First-principles data

compound	symmetry	method	remark	result
trigonal WOs$_{2}$Si$_{2}$	P$\bar{3}$m1, no. 164	r2SCAN	-	unit-cell volume (5 atoms) 77.20 Å³; volume per atom 15.44 Å³
B2 FeCo	Pm-3m	EAM (force field)	-	unit-cell volume (Z = 1) 22.75 Å³; volume per atom 11.37 Å³
tetragonal BaCu$_{2}$As$_{2}$	P4/mmm, no. 123	PET-MAD-S 1.6 (machine-learned potential)	-	unit-cell volume (Z = 1) 104.5 Å³
tetragonal Rb$_{2}$NbO$_{3}$F	I4mm, no. 107	r2SCAN	-	unit-cell volume (14 atoms) 232.1 Å³; volume per atom 16.58 Å³
Ti2NbCo8Cu	Pmm2	MACE-MPA-0 (machine-learned potential)	-	unit-cell volume (12 atoms) 148.5 Å³
tetragonal ZnInGaSe$_{4}$	I$\bar{4}$, no. 82	BEEF-vdW	-	unit-cell volume 378.4 Å³; number of formula units Z 2
Fe2Pt7	P-62m	r2SCAN	-	unit-cell volume 133.9 Å³; number of atoms in the cell 9; volume per atom 14.87 Å³
monoclinic FeVO$_{3}$	C2, no. 5	r2SCAN+U	-	unit-cell volume 203.4 Å³; number of atoms in the cell 20
monoclinic CoIrRu$_{16}$	C2/m, no. 12	GFN1-xTB (tight binding)	-	unit-cell volume 499.2 Å³; number of atoms in the cell 36
orthorhombic Sc$_{2}$TiGeO$_{7}$	Cmc2$_{1}$, no. 36	rigid-ion Morse (force field)	doubtful: it relaxed to a cell whose proportions differ from the given one's by over 8%	unit-cell volume 503.4 Å³; number of atoms in the cell 44
tetragonal Ti$_{2}$HfNbRu$_{4}$	P4/mmm, no. 123	optPBE-vdW	-	unit-cell volume 125.3 Å³; number of formula units Z 1; volume per atom 15.67 Å³
FeVMoO7	Pm	PBE	-	unit-cell volume 667.2 Å³; number of atoms in the cell 20
monoclinic Li$_{4}$Ti$_{5}$V$_{3}$O$_{16}$	P2/m, no. 10	r2SCAN+U	-	unit-cell volume (28 atoms) 294.6 Å³
trigonal Sn$_{4}$Si	P$\bar{3}$, no. 147	r2SCAN	-	unit-cell volume 2236 Å³; number of atoms in the cell 70
CuRuLa2C	P4/mmm, No. 123	r2SCAN	-	unit-cell volume (Z = 1) 108.6 Å³
monoclinic Bi$_{24}$Ga$_{7}$AlO$_{48}$	Cm, no. 8	r2SCANh	-	unit-cell volume 2486 Å³; number of atoms in the cell 160
rhombohedral Ag$_{2}$Nb$_{4}$O$_{11}$	R$\bar{3}$c, no. 167	r2SCAN	-	unit-cell volume (hexagonal axes) 1237 Å³; number of atoms in the cell 102; volume per atom 12.13 Å³
MgAu2SiSe4	I-42m	PBEsol	-	unit-cell volume (16 atoms) 392.3 Å³; volume per atom 24.52 Å³
monoclinic ZrTiAs$_{2}$O	C2/m, no. 12	SevenNet-0 (machine-learned potential)	-	unit-cell volume (Z = 4) 369.9 Å³; volume per atom 18.49 Å³
tetragonal ScV$_{2}$	I4/mmm, no. 139	PET-MAD-S 1.6 (machine-learned potential)	-	unit-cell volume (6 atoms) 100.7 Å³
beta-cristobalite SiO$_{2}$	I$\bar{4}$2d, no. 122	mBEEF	-	unit-cell volume (Z = 4) 182.8 Å³; volume per atom 15.24 Å³
tetragonal AgCuAl$_{2}$Te$_{4}$	I$\bar{4}$, no. 82	r2SCAN+rVV10	-	unit-cell volume (Z = 2) 457.3 Å³
SrPd2Al	P63/mmc	PBEsol	-	unit-cell volume (Z = 2) 170.9 Å³
trigonal Hf$_{3}$TaP$_{4}$	P3m1, no. 156	LDA	-	unit-cell volume 134.1 Å³; number of atoms in the cell 8
tetragonal TiV$_{5}$Pt$_{2}$	P$\bar{4}$m2, no. 115	r2SCAN	-	unit-cell volume 112.2 Å³; number of formula units Z 1; volume per atom 14.03 Å³
rhombohedral TlAsTe$_{2}$	R3m, no. 160	r2SCAN+rVV10	-	unit-cell volume (hexagonal axes) 364.9 Å³; number of atoms in the cell 12
tetragonal BaBe$_{2}$N$_{2}$	I4/mcm, no. 140	r2SCAN	-	unit-cell volume (Z = 4) 268.8 Å³
trigonal Si$_{3}$C	P3m1, no. 156	Tersoff (force field)	-	unit-cell volume 57.71 Å³; number of atoms in the cell 4
zinc-blende InSb	F-43m	PET-OMAD-S+D3(BJ) (machine-learned potential)	-	unit-cell volume 266.7 Å³; number of formula units Z 4
monoclinic SbP$_{4}$O$_{12}$	C2/c, no. 15	r2SCAN	-	unit-cell volume (68 atoms) 833.0 Å³; volume per atom 12.25 Å³
K2LiScI6	I4/m	PBEsol	-	unit-cell volume (Z = 2) 727.4 Å³
orthorhombic TiMoB	Cmcm, no. 63	r2SCAN	-	unit-cell volume (Z = 4) 145.8 Å³